Computed values

| crystal | space group | system | method | remark | result | experiment |
|---|---|---|---|---|---|---|
| LaRhSbO | P4/nmm | - | DFT (r2SCAN) | - | O quadrupolar coupling magnitude 0.374 MHz; highest NQR transition frequency for O 0.112 MHz | - |
| Ca₃Si₂O₇ (tricalcium disilicate) | P2₁/c, monoclinic | - | hybrid DFT (HSE06) | - | calculated energy band gap 6.17 eV | - |
| Cr₂RuS₅ | Cc, monoclinic | - | r2SCAN+rVV10 | the magnetic order is undecided | total magnetic moment per atom 0.75 μB/atom | - |
| ScSe₂Zn | R3̄m, rhombohedral | at the lattice parameters of MgScSe₂ | hybrid DFT (HSE06) | - | softest optical mode frequency at q = 0 (negative if unstable) 77.55 cm⁻¹ | - |
| Cu(111)/Ti-terminated Ti₂AlN(0001) | - | - | r2SCAN+rVV10 | - | ideal work of separation (W_sep) 4.39 J m⁻²; work of adhesion (limited to the metal's work of cohesion) 3.71 J m⁻²; Young contact angle θY 0 °; equilibrium interfacial distance d0 2.21 angstrom | - |
| BiF₅N₂ | Immm, orthorhombic | - | DD-PBE0 | - | calculated minimum direct band gap 7.801 eV | - |
| Na₂FeU₂(C₂O₄)₆·4H₂O | P1̄, triclinic | - | r2SCAN+U | - | compression modulus 42 GPa | - |
| B1 potassium iodide | - | - | revTPSS | - | elastic stiffness c33 24.3 GPa; elastic stiffness c44 3.6 GPa; elastic stiffness c66 3.6 GPa | C44 3.7 GPa (cubic, single crystal, 298 K) |
| PtSiY | Pnma, orthorhombic | - | DFT (r2SCAN) | - | density of states at the Fermi energy 0.41 per eV per atom | - |
| Mg₂Si (magnesium silicide) | Fm3̄m, cubic | (110) surface, terminated by half a plane of Mg₂Si over Mg₂Si, from the bulk band edges | hybrid DFT (HSE06) | - | E_vac − E_CBM 3.35 eV | - |
| C₄H₉Br₂NO₂Pb₂ | P1̄, triclinic | - | r2SCAN+rVV10 | - | K/μ 2.61; longitudinal acoustic velocity 2.42 km/s; transverse elastic wave velocity vt 1.22 km/s; vm 1.37 km/s; Debye temperature θD 174 K; minimum phonon thermal conductivity 0.49 W/mK | - |
| Ca₂InO₆Rh | P2₁/c, monoclinic | (010) surface, terminated by O over O | DFT (r2SCAN) | - | specific surface energy 1.38 J m⁻² | - |
| ThB4O8 | C2/c | - | DFT (r2SCAN) | - | C46 11.5 GPa | - |
| NpH2Cl8 | C2/m | - | r2SCAN+rVV10 | - | heat of formation -1.25 eV per atom | - |
| C₄HfNbTa₂ | R3m, rhombohedral | (112̄0) surface, d_slab = 6.3 Å | HISS | - | work function 3.98 eV | - |
| C₂₁H₁₅F₂NO | P2₁, monoclinic | - | r2SCAN+rVV10 | - | oxygen electric field gradient (Vzz) 17.2 ×10²¹ V/m²; EFG asymmetry parameter η at the O site 0.69; O quadrupolar coupling magnitude 10.7 MHz; highest NQR transition frequency for O 2.97 MHz; nitrogen electric field gradient (Vzz) -9.95 ×10²¹ V/m²; EFG asymmetry parameter η at the N site 0.32 | - |